Computed values

- triclinic C9H6S2 (space group P-1, no. 2): r²SCAN+rVV10 volume of the unit cell (34 atoms) 379.4 Å³